Simulation summary

At the DFT-r2SCAN level, LaO₁₂Pd₃Rh₄ (Im-3, cubic) shows a formation energy per atom of -1.2 eV/atom.